First-principles data

La$_4$Cu$_6$MnS$_{10}$ (P$\bar{1}$) was studied in vdW-DF-cx, where its magnetic moment equals 0.24 μB/atom.

Within r2SCAN meta-GGA, FePt$_6$Ni (P4/mmm) (under biaxial strain of +4.5% in the (001) plane) is found to have a magnetic moment of 0.23 μB/atom.